DFT results

We ran DFT (r2SCAN) on TaNiPd6 (space group I4/mmm) and found that its energy above the convex hull is 26 meV per atom, its cohesive energy is 4.95 eV/atom, its electronic DOS g(E_F) is 0.34 per eV per atom, its γ_band is 6.40 mJ/(mol K²), its theoretical density is 12.5 g/cm³ and its formation enthalpy with spin-orbit coupling is -0.302 eV/atom. When BaGa (space group I4/mmm) is calculated with DFT (r2SCAN), the energy above the convex hull is 37 meV per atom, the cohesive energy is 2.89 eV/atom, the electronic DOS g(E_F) is 0.90 per eV per atom, the γ_band is 4.24 mJ/(mol K²) and the theoretical density is 5.36 g/cm³. We ran DFT (r2SCAN) on ScIrPdGa (space group I-4m2) and found that its energy above the convex hull is 21 meV per atom, its cohesive energy is 5.39 eV/atom, its electronic DOS g(E_F) is 0.25 per eV per atom, its γ_band is 2.40 mJ/(mol K²), its theoretical density is 11.13 g/cm³ and its formation enthalpy with spin-orbit coupling is -0.854 eV/atom. We ran DFT (r2SCAN) on YSc4Zr (space group Amm2) and found that its energy above the convex hull is 46 meV per atom, its cohesive energy is 4.28 eV/atom, its electronic DOS g(E_F) is 1.16 per eV per atom, its γ_band is 16.44 mJ/(mol K²) and its theoretical density is 3.86 g/cm³.